crystal & symmetry & case & functional & remark & result \\
\hline
triclinic Bi$_{11}$O$_{20}$P & P1, no. 1 & - & r2SCAN shifted to the HSE06 gap & - & principal refractive index at 589 nm (47° from b) 2.30; refractive index (589 nm, 51° from c) 2.35; refractive index for 589 nm light polarised at an angle of 43° to the a-axis 2.43 \\
rocksalt InSe & Fm$\bar{3}$m, no. 225 & (001) slab, 11.6 Å thick film & PET-OMat-S (machine-learned potential) & - & surface energy σ 0.2 J/m^2 \\
SrMo6Se4S4 & P1 & - & r2SCAN & - & elastic tensor component C$_{44}$ 26.3 GPa; elastic tensor component C$_{55}$ 28.6 GPa; elastic tensor component C$_{66}$ 29.3 GPa; elastic tensor component C$_{14}$ -10.0 GPa; elastic tensor component C$_{15}$ -7.2 GPa; elastic tensor component C$_{16}$ 9.7 GPa \\
Ga3Al5P8 & Amm2 & As substituting for P (site 5 of 6), 1 in 16 & r2SCAN & - & lattice parameter a 3.879 angstrom; lattice constant b 7.758 angstrom; c lattice constant 21.90 angstrom; avg. dopant–NN distance (4 neighbors) 2.428 angstrom; per-atom volume change ΔV/V$_0$ 0.704 % \\
triclinic CdCl$_6$CrLi$_2$ & P1, no. 1 & - & r2SCAN+U & - & hole eff. mass (8° from [01$\bar{1}$]) 6.8 m₀; hole eff. mass (11° from [1$\bar{1}$0]) 49 m₀ \\
rhombohedral Br$_3$MnNa & R$\bar{3}$, no. 148 & - & r2SCAN+U+rVV10 & - & distance to the convex hull 23 meV per atom; ρ 3.89 g/cm³ \\
orthorhombic ClGaTe & Pnnm, no. 58 & hole carriers & HSE06 + SOC & - & thermoelectric power at 900 K and a carrier density of 1e+18 cm⁻³ 616 μV/K; thermoelectric power at 900 K and a carrier density of 1e+19 cm⁻³ 419 μV/K; thermoelectric power at 900 K and a carrier density of 1e+20 cm⁻³ 232 μV/K; thermoelectric power at 900 K and a carrier density of 1e+21 cm⁻³ 96 μV/K \\
rhombohedral La$_2$Ni$_2$Te & R$\bar{3}$m, no. 166 & - & r2SCAN & - & mean atomic volume 25 Å3/atom \\
monoclinic AsCa$_2$PZn & P2$_1$/m, no. 11 & - & r2SCAN & - & bulk modulus 56 GPa \\
Li4MgPt2In & P-4m2 & - & r2SCAN & - & nearest-neighbour Li–Li distance 2.69 angstrom; shortest Li–Mg bond length 2.69 angstrom; shortest Li–Pt bond length 2.71 angstrom; shortest Pt–In bond length 2.73 angstrom \\
trigonal Ag$_2$BaMgO$_8$V$_2$ & P$\bar{3}$, no. 147 & substitutional lanthanum impurity at the barium site (La$_\text{Ba}$) & r2SCAN with HSE06 band edges & further charges may be stable & E$_{ZPL}$ (hole capture, initial charge 0) 3.48 eV; structural relaxation energy after a defect of charge 0 captures a hole 0.95 eV; mean energy of the phonons coupled to hole capture by a centre of charge 0 68 meV; lower bound to the Huang-Rhys S factor for hole capture at a centre in charge state 0 14.0; luminescence peak if a centre of charge 0 captures a hole radiatively 2.53 eV \\
tetragonal CuLa$_4$Zn & P4/mmm, no. 123 & substitutional cadmium impurity at the copper site (Cd$_\text{Cu}$), 1/4 substitution & MACE-MPA-0 (machine-learned potential) & - & energy of substitution -0.3 eV \\
monoclinic BaCr$_4$S$_7$ & P2$_1$/c, no. 14 & - & r2SCAN & - & distance to the convex hull 8 meV per atom; cohesive energy E$_c$ 4.36 eV atom⁻¹; ρ 4.10 g/cm³ \\
monoclinic BaPPd & P2$_1$/c, no. 14 & - & r2SCAN+rVV10 & - & m$_e$* 0.95 m₀ \\
DyMoO4Cl & C2/m & N on O's site, site 8j at 0.2 0.31 0.15 & r2SCAN with HSE06 band edges & - & 300 K emission peak width (FWHM) for capture of a CBM electron by the 0 charge state 0.60 eV \\
monoclinic Cs$_2$F$_4$O$_2$U & C2/m, no. 12 & - & HSE06 & - & theoretical direct band gap 5.04 eV; bandgap calculated with spin–orbit coupling (SOC) 4.67 eV; theoretical smallest direct gap including spin–orbit coupling (SOC) 4.70 eV \\